Simulation summary

compound  symmetry  system  theory  r2SCAN wavenumber of the lowest Γ-point optical phonon (negative when imaginary) [cm⁻¹]  max. phonon frequency at q = 0 (r2SCAN, without NAC) [cm⁻¹]  lowest r2SCAN phonon frequency at zone-boundary points q = G/2 (negative if imaginary) [cm⁻¹]  phonon ω_min (r2SCAN, negative if imaginary, else 0) [cm⁻¹]  maximum phonon energy ħω_max (r²SCAN) [cm⁻¹]  average phonon frequency (r2SCAN) [cm⁻¹]
NaAlSe2  I4/mcm  element: Na  r2SCAN, harmonic  63  411  40  0  441  171